Simulation summary

r²SCAN gives Nb2S3 (space group C2/m) a modulus of hydrostatic compression of 90.7 GPa. r²SCAN predicts that Sr2BiHfO6 (strontium bismuth hafnium oxide) (space group #14) has a modulus of hydrostatic compression of 138 GPa. r2SCAN+rVV10 predicts that monoclinic Ag<sub>2</sub>As<sub>2</sub>CsRb<sub>3</sub> (space group Pm) has a modulus of hydrostatic compression of 21.7 GPa. r2SCAN+rVV10 predicts that tetragonal Ba<sub>2</sub>NRh (space group I-42d) has a modulus of hydrostatic compression of 39.0 GPa. r²SCAN gives β-Mg<sub>24</sub>Y<sub>5</sub> a modulus of hydrostatic compression of 41.2 GPa. r²SCAN gives monoclinic O<sub>6</sub>WY<sub>2</sub> (space group P2/c) a modulus of hydrostatic compression of 163 GPa. r²SCAN predicts that RbTl2Ga3F12 (space group R-3m) has a modulus of hydrostatic compression of 32.0 GPa. r²SCAN predicts that monoclinic Nb<sub>2</sub>V<sub>3</sub>W<sub>6</sub> (space group C2/m) has a modulus of hydrostatic compression of 241 GPa. r²SCAN predicts that CaBi(BF4)F6 (space group P21/c) has a modulus of hydrostatic compression of 29.5 GPa. r²SCAN gives rhombohedral Mo<sub>6</sub>Se<sub>8</sub>Yb (space group R-3) a modulus of hydrostatic compression of 63.0 GPa. r²SCAN predicts that tetragonal Ag<sub>2</sub>LaY (space group P4/mmm) has a modulus of hydrostatic compression of 62.3 GPa. r²SCAN gives monoclinic InMg<sub>5</sub>Sc<sub>4</sub> (space group C2/m) a modulus of hydrostatic compression of 52.6 GPa. r²SCAN predicts that Chevrel-phase KMo<sub>6</sub>S<sub>8</sub> has a modulus of hydrostatic compression of 43.2 GPa. r²SCAN predicts that Sr4HfZr3O12 (space group P-1) has a modulus of hydrostatic compression of 162 GPa. r2SCAN+rVV10 predicts that rhombohedral Cl<sub>6</sub>KPb<sub>2</sub>Tl (space group R3) has a modulus of hydrostatic compression of 11.9 GPa.